First-principles data

DFT-r2SCAN gives CaMg5ZnCu (Imm2) (remark: doubtful: the cell and its end members may not have kept one structure) an excess enthalpy over a mechanical mixture of Immm CaMg5Cu2 and Immm CaMg5Zn2 of 3.212 meV/atom.